First-principles data

Co8NiTa3 [P4/mmm] | r²SCAN | net magnetic moment 0.37 μB/atom
Ni27Bi15S16 [Pm] | r²SCAN | net magnetic moment 0.00 μB/atom
Zr5BN4 [I4/m] | r²SCAN | net magnetic moment 0.00 μB/atom
Fe2RhTi [F-43m] | r²SCAN | net magnetic moment 1.22 μB/atom
Cd4OS3 [P-43m] | r²SCAN | net magnetic moment 0.00 μB/atom
Cd2SiO4 [Imma] | r²SCAN | net magnetic moment 0.00 μB/atom
Ti6CuGa [I4/mmm] | r²SCAN | net magnetic moment 0.00 μB/atom
Ti2NbCN2 [P63mc] | GGA-PBEsol | net magnetic moment 0.00 μB/atom
GdI4Na [P2/c] | r²SCAN | net magnetic moment 0.00 μB/atom
A15 trichromium silicide | r²SCAN | net magnetic moment 0.00 μB/atom
GdMoO6Sr2 [P2_1/c] | r2SCAN+U | net magnetic moment 0.00 μB/atom
Co3IrNi [Imm2], +2% equibiaxial strain in (010) | HSE | net magnetic moment 0.00 μB/atom
FeHf2Mn [P4/mmm] | r²SCAN | net magnetic moment 0.82 μB/atom
Cs2LiNiCl6 [P-3m1] | r2SCAN+U+rVV10 | net magnetic moment 0.10 μB/atom
Cl11NRe2S2 [C2/c] | r2SCAN+rVV10 | net magnetic moment 0.00 μB/atom
Bi2IrO8Sc [Cmmm] | r²SCAN | net magnetic moment 0.12 μB/atom